rVV10 run on 1T-VS2 finished: net magnetic moment per f.u. = 0.57 Bohr magnetons